DFT results

At the DFT-r2SCAN level, Ca4Pd2Au5 (P2/m) shows an optical dielectric constant (real part, 633 nm) of -4.1 and an ε″(633 nm) of 11.

At the DFT-r2SCAN level, Mg2NSc6 (Fm-3m) shows an optical dielectric constant (real part, 633 nm) of -6.9 and an ε″(633 nm) of 14.

At the DFT-r2SCAN level, Hf3Rh4Sc (Pmmm) shows an optical dielectric constant (real part, 633 nm) of -4.4 and an ε″(633 nm) of 10.

At the DFT-r2SCAN level, Ni2RhAu (P4/mmm) shows an optical dielectric constant (real part, 633 nm) of -17 and an ε″(633 nm) of 23.

At the DFT-r2SCAN level, Ca2Ag5Ga2 (P4/mmm) shows an optical dielectric constant (real part, 633 nm) of -15 and an ε″(633 nm) of 12.

According to r2SCAN+rVV10, BaGaNiSr (R3m) has an optical dielectric constant (real part, 633 nm) of -8.1 and an ε″(633 nm) of 9.8.

According to DFT-r2SCAN, Rh2AgGa2 (P4/mbm) has an optical dielectric constant (real part, 633 nm) of -8.4 and an ε″(633 nm) of 13.

At the DFT-r2SCAN level, GaMo6Ru (Pm-3) shows an optical dielectric constant (real part, 633 nm) of 0.46 and an ε″(633 nm) of 45.

According to DFT-r2SCAN, CrFe6V (Pm-3) has an optical dielectric constant (real part, 633 nm) of 3.6 and an ε″(633 nm) of 37.

According to DFT-r2SCAN, La4RhZn (F-43m) has an optical dielectric constant (real part, 633 nm) of -13 and an ε″(633 nm) of 21.

According to DFT-r2SCAN, CrNbW2 (F-43m) has an optical dielectric constant (real part, 633 nm) of 3.3 and an ε″(633 nm) of 25.

According to DFT-r2SCAN, AlLiPdSc (F-43m) has an optical dielectric constant (real part, 633 nm) of 4.8 and an ε″(633 nm) of 22.

According to DFT-r2SCAN, W6MoCr (P4/mmm) has an optical dielectric constant (real part, 633 nm) of 4.4 and an ε″(633 nm) of 23.

At the DFT-r2SCAN level, BaPdPt2In4 (R-3m) shows an optical dielectric constant (real part, 633 nm) of -9.1 and an ε″(633 nm) of 11.

At the DFT-r2SCAN level, IrNb2Ti (Ama2) shows an optical dielectric constant (real part, 633 nm) of -6.1 and an ε″(633 nm) of 37.

According to DFT-r2SCAN, AlCo4S8 (F-43m) has an optical dielectric constant (real part, 633 nm) of 12 and an ε″(633 nm) of 15.